{"formula": "FeBi2CaO6", "sg": "#146", "xc": "r2SCAN+U", "CBM effective mass [m_0]": 11.00}
{"formula": "yttrium scandate", "sg": "#185", "case": "CB electrons", "xc": "r2SCAN+SOC", "Seebeck coefficient (1e+18 cm⁻³ doping, 600 K) [μV K⁻¹]": -699, "Seebeck coefficient (1e+19 cm⁻³ doping, 600 K) [μV K⁻¹]": -501, "Seebeck coefficient (1e+20 cm⁻³ doping, 600 K) [μV K⁻¹]": -303, "Seebeck coefficient (1e+21 cm⁻³ doping, 600 K) [μV K⁻¹]": -111}
{"formula": "NbCs2TeS2", "sg": "#12", "xc": "r2SCAN+rVV10", "closest Nb–S contact distance [angstrom]": 2.27, "closest Nb–Te contact distance [angstrom]": 2.63, "closest Cs–S contact distance [angstrom]": 3.49}
{"formula": "La3Sb2Te", "sg": "P-3m1", "xc": "r2SCAN+rVV10", "DOS(EF) (with SOC) [per eV per atom]": 0.34}
{"formula": "feldspar-type Ga2SrSi2O8", "case": "point defect Li(Sr), defect formation energy minimized over growth conditions", "xc": "r2SCAN with HSE06 band edges", "remark": "further charges may be stable", "formation energy with the Fermi level at midgap [eV]": 1.38}
{"formula": "ordered TiNbSe0.5S0.5", "sg": "#74", "case": "under +2.25% shear between [010] and [001]", "xc": "rVV10", "lowest zone-center optical phonon frequency (negative if imaginary) [cm⁻¹]": 66.85}
{"formula": "natalyite (VNaSi2O6)", "case": "at a temperature of 300 K", "xc": "r2SCAN+U", "intragranular κ_lat along the a axis (grain size 100 nm) [W/(m·K)]": 4.8, "lattice thermal conductivity along the b axis within a single 100 nm grain [W/(m·K)]": 4.5, "phonon thermal conductivity in the c direction inside one 100 nm grain [W/(m·K)]": 8.3}
{"formula": "SnAu4Sb3", "sg": "#221", "case": "Sn-119 Moessbauer spectrometry", "xc": "r2SCAN", "Sn isomer shift relative to CaSnO3 or SnO2 [mm/s]": 2.51, "quadrupole splitting (QS) at the Sn site [mm/s]": 0.00}
{"formula": "BiAlCa2O6", "sg": "#14", "case": "point defect Mo(Bi), substitution level 1/4", "xc": "r2SCAN", "cell parameter a [angstrom]": 5.430, "b [angstrom]": 5.553, "c-axis lattice parameter [angstrom]": 9.416, "average nearest-neighbor distance at the 6-coordinate dopant site [angstrom]": 1.932, "ΔV_atom/V_atom [%]": -0.625}
{"formula": "Ga4Pt2Mg3", "sg": "#12", "xc": "r2SCAN", "elastic stiffness C11 [GPa]": 158, "elastic stiffness C12 [GPa]": 59.8, "elastic stiffness C13 [GPa]": 80.1, "elastic stiffness C22 [GPa]": 178, "elastic stiffness C23 [GPa]": 82.4, "elastic stiffness C33 [GPa]": 130}
{"formula": "cubic CsCl(110)/cuprite Cu2O(110)", "xc": "r2SCAN+rVV10 with HSE06 band edges", "VBM of CsCl relative to Cu2O [eV]": -3.06, "CBM of CsCl relative to Cu2O [eV]": 1.57}
{"formula": "BiKGeS3", "sg": "#11", "xc": "r2SCAN+rVV10", "K 3p orbital occupancy per atom": 6.0, "normalized first moment of the occupied K 3p projected density of states about the VBM [eV]": -13.90, "Bi 6s orbital occupancy per atom": 2.0, "normalized first moment of the occupied Bi 6s projected density of states about the VBM [eV]": -10.16, "Bi 6p orbital occupancy per atom": 2.1, "Ge 4s orbital occupancy per atom": 1.6}
{"formula": "cesium tetrathiotungstate", "sg": "#62", "case": "(101)-oriented surface, top layer 2 S, then Cs", "xc": "r2SCAN+rVV10", "height of occupied surface states above the valence-band maximum (VBM) [eV]": 0.49, "isotropic part of the surface stress tensor (positive for tension) [N/m]": 0.0}
{"formula": "monoclinic zirconia", "sg": "#14", "case": "C(O)–Ta(Zr) complex", "xc": "HSE06", "association energy ((C(O)–Ta(Zr))⁻ formed from C(O)²⁻ + Ta(Zr)⁺, positive means attraction) [eV]": 1.05}
{"formula": "K2Cs2OBr2", "sg": "#139", "xc": "r2SCAN+rVV10", "hole effective mass in the ab plane [m_0]": 1.5}
{"formula": "cubic yttrium oxide", "case": "point defect Be(Y), position 8a, x/a = 0, y/b = 0, z/c = 0", "xc": "r2SCAN with HSE06 band edges", "number of unpaired electrons in the +3 charge state": 0.00, "number of unpaired electrons in the +2 charge state": 1, "number of unpaired electrons in the +1 charge state": 0.00, "number of unpaired electrons in the 0 charge state": 1, "number of unpaired electrons in the -1 charge state": 0.00}